ordered Mg₀.₅Cd₀.₅Se (P3m1), Seᵢ defect, under the most favorable growth conditions for the defect / r2SCAN+rVV10 with HSE06 band edges / formation energy with Fermi level in mid gap: 1.53 eV
Sc₂TeS₂ (Fddd), (1 1 1) facet / DFT (r2SCAN) / surface energy: 0.49 J/m2
Li2ScAlS4 (C2) / DFT (r2SCAN) / volume: 17.5 Å³/atom
CaSc₃ (P6̄m2) / DFT (r2SCAN) / energy of formation: 0.12 eV/atom
Rb₄Hf₃S₁₄ (C2/c) / r2SCAN+rVV10 / mean Bader charge (Rb): 0.84 e / mean Bader charge (Hf): 2.14 e / mean Bader charge (S): -0.70 e
Mg₇NiO₈ (P4/mmm) / r2SCAN+U / distance to the next valence band of its spin: 0.00 eV
ordered Rb₀.₅K₂.₅P (P3m1), (0001) biaxial strain, ε = +1.5% / DFT (LDA) / lowest optical phonon at the zone centre (negative if imaginary): 51.29 cm⁻¹
DyAuGe (P6₃mc) / r2SCAN with spin–orbit coupling (remark: The undoped crystal's own electrons and holes change the coefficient by 10 μV/K or more up to 10²⁰ per cm³ at 300 K, up to 10²⁰ at 600 K and up to 10²⁰ at 900 K, and the second set's often at heavier doping and lower temperature too. Those values, of which some even have their sign reversed, hang on the overlap, and on giving electrons and holes the same relaxation time. r2SCAN can close a real gap. In the DFT code and without spin-orbit coupling, HSE06 gives these bands no gap) / undoped carriers of each sign (300 K): 1.6e+20 per cm³ / undoped carriers of each sign (600 K): 2.2e+20 per cm³ / undoped carriers of each sign (900 K): 3.1e+20 per cm³
GaAl2(PO4)3 (C2) / DFT (r2SCAN) / volume: 12.9 Å³/atom
LiNdP₄O₁₂ (C2/c) / DFT (r2SCAN) / field gradient Vzz (Li): -0.129 ×10²¹ V/m² / field gradient's asymmetry (Li): 0.28 / quadrupole coupling size (Li): 0.125 MHz / highest NQR line (Li): 0.063 MHz
AgAu₈Ga₆ (R3̄) / DFT (r2SCAN) / interband ε2 (3 eV): 7.6 / interband ε2 (5 eV): 4.5
pyrochlore Y2Hf2O7 (Fd-3m) / DFT (r2SCAN) / field gradient Vzz (Y): -10.1 ×10²¹ V/m² / field gradient's asymmetry (Y): 0.00 / field gradient Vzz (Hf): 38.8 ×10²¹ V/m² / field gradient's asymmetry (Hf): 0.00 / quadrupole coupling size (Hf): 3164 MHz / highest NQR line (Hf): 678 MHz
I4/mcm Fe2B(211) on C2/m As2Te3(201) / r2SCAN+rVV10 (remark: this method failed a lab check: work of separation) / work of separation: 1.63 J/m²
Ti₂InC (P6₃/mmc) / HSEsol / bulk modulus: 152 GPa; vs measured: bulk modulus = 148 GPa (MAX phase)
Pt₆Bi₂As (C2/m) / DFT (r2SCAN) / absorption of a small sphere in water (400 to 700 nm): 12 μm²/μm³ / absorption of a small sphere in water (700 to 1350 nm): 4.3 μm²/μm³
ordered Hg₀.₂Cd₀.₈Se₀.₂Te₀.₈ (R3m), (0001) biaxial strain, ε = +1.5% / DFT (PBEsol) / lowest optical phonon at the zone centre (negative if imaginary): 18.43 cm⁻¹
Mg₃Au₄In₇ (C2/m) / DFT (r2SCAN) / colour CIELAB (L*): 92 / colour CIELAB (a*): 0.00 / colour CIELAB (b*): 0.00 / colour CIELAB (C*): 0.00
AgIn2AsS2 (I-4m2), N on S's site / r2SCAN+rVV10 with HSE06 band edges (remark: further charges may be stable) / transition level above valence band (0/-1): 0.56 eV / transition level below conduction band (0/-1): 0.23 eV
Rh₇Zn₅B₃ (Pmma) / DFT (PBEsol) / plasma energy: 3.8 eV / root mean square Fermi speed: 0.47 ×10⁶ m/s / coupling weighted logarithmic mean phonon energy: 18 meV / coupling weighted root mean square phonon energy: 28 meV / lambda times mean square phonon energy: 160 meV² / phonon energy below which half of lambda lies: 17 meV
C10H8Dy2N4O14S (C2/c), Cl on O's site, site 8f at 0.24 0.4 0.68, in equilibrium with the phases into which the crystal would decompose / r2SCAN+rVV10 with HSE06 band edges (remark: further charges may be stable) / formation energy with Fermi level in mid gap: 1.56 eV
RbLiHfS3 (Cmcm), Mg on Li's site / DD-RSH-CAM (remark: further charges may be stable) / transition level above valence band (+1/0): 3.11 eV / transition level below conduction band (+1/0): 0.02 eV
Os₂O₃F₇ (P2₁/c) / r2SCAN+rVV10 / electrons per atom (filled shells, Os 5d): 4.8 / band centre from the valence band top (filled shells, Os 5d): -5.93 eV / electrons per atom (filled shells, O 2p): 4.4 / band centre from the valence band top (filled shells, O 2p): -3.96 eV / electrons per atom (filled shells, F 2p): 5.5 / band centre from the valence band top (filled shells, F 2p): -4.28 eV
GdOBr (P4/nmm) / r2SCAN+rVV10 / largest spin moment within a sphere: 6.85 μB
SrPtP2O7 (Imma) / DFT (r2SCAN) / calculated least direct gap with spin-orbit coupling: 0.99 eV
MgTaO₂ (C2/m) / DFT (r2SCAN) / mean distance from the Mg site to its 6 nearest neighbours: 2.038 Å
HoRh₂ (Fd3̄m) / DFT (r2SCAN) / unscreened plasma energy of free electrons: 3.74 eV / lowest plasmon: 10.14 eV / plasmonic quality −ε1/ε2 at 633 nm: 0.52 / sunlight absorbed by an opaque piece: 33 % / daylight through a 10 nm film: 19 % / mean interband ε2 from 800 to 2500 nm: 61
LaCrGe₃ (P6₃/mmc) / DFT (r2SCAN) (remark: may be too low, without LO-TO splitting) / highest phonon frequency: 275 cm-1
YNiP (P6₃/mmc) / DFT (r2SCAN) (remark: without LO-TO splitting) / top optical phonon: 357 cm-1
MgNi₄CoO₈ (P1̄) / hybrid DFT (HSE06) / sizes of the largest moments within atomic spheres (Ni): 1.72 μB / sizes of the largest moments within atomic spheres (Co): 1.05 μB
Ge₅SnS₅Te (P3m1), (0001) biaxial strain, ε = -2.4% / r2SCAN+rVV10 (remark: doubtful: it relaxed to a cell whose proportions differ from the given one's by over 8%) / calculated band gap: 0.00 eV
zinc-blende Si₀.₅Ge₀.₅, (v_Ge–Hᵢ) defect complex, ordered mixed crystal / hybrid DFT (HSE06) (remark: v_Ge–H_i(0) can rearrange into a lower defect; v_Ge(-1) can rearrange into a lower defect) / binding energy (positive if they attract) (v_Ge(-1) + H_i(+1) → v_Ge–H_i(0)): 2.29 eV
Ca₄DyO(BO₃)₃ (Cm), evaluated at temperature T = 300 K / DFT (r2SCAN) / cubic forces at classical thermal displacements percent of harmonic: 14